r²SCAN predicts that Y3ONSe2 (space group C2/m) (at 300 K) has a median mean free path of heat-carrying phonons of 26 nm, a median heat-carrier speed of 2.4 km s⁻¹ and a thermal-conductivity-weighted median phonon lifetime of 10 ps. r²SCAN gives ilmenite-type LiNbO3 (space group R-3) (at 300 K) a median mean free path of heat-carrying phonons of 8.9 nm, a median heat-carrier speed of 3.5 km s⁻¹ and a thermal-conductivity-weighted median phonon lifetime of 2.5 ps. r²SCAN gives hexagonal dipraseodymium trioxide (at T = 600 K) a median mean free path of heat-carrying phonons of 5.9 nm, a median heat-carrier speed of 3.1 km s⁻¹ and a thermal-conductivity-weighted median phonon lifetime of 2.0 ps. r2SCAN+rVV10 gives Sr5N2Se2 (space group #12) (at T = 300 K) a median mean free path of heat-carrying phonons of 21 nm, a median heat-carrier speed of 2.6 km s⁻¹ and a thermal-conductivity-weighted median phonon lifetime of 7.3 ps. r²SCAN predicts that Sn3Sr2O8 (space group #12) (at T = 600 K) has a median mean free path of heat-carrying phonons of 34 nm, a median heat-carrier speed of 2.9 km s⁻¹ and a thermal-conductivity-weighted median phonon lifetime of 9.7 ps. r²SCAN predicts that Ca2BO3Cl (space group #14) (at T = 300 K) has a median mean free path of heat-carrying phonons of 20 nm, a median heat-carrier speed of 3.1 km s⁻¹ and a thermal-conductivity-weighted median phonon lifetime of 6.1 ps. r²SCAN predicts that Sr3Ta2O8 (space group C2/c) (at 300 K) has a median mean free path of heat-carrying phonons of 56 nm, a median heat-carrier speed of 2.6 km s⁻¹ and a thermal-conductivity-weighted median phonon lifetime of 17 ps. r2SCAN+U predicts that VGaMgO4 (space group #91) (at T = 600 K) has a median mean free path of heat-carrying phonons of 60 nm, a median heat-carrier speed of 4.3 km s⁻¹ and a thermal-conductivity-weighted median phonon lifetime of 13 ps.